Computed values

compound & space group & theory & result \\
\hline
L12 NbRh3 & - & DFT (PBEsol) & unit cell volume (4 atoms) 56.84 Å³ \\
Cd2AsI & R3m & DFT (PBEsol) & unit cell volume (hexagonal axes, 12 atoms) 391.8 Å³ \\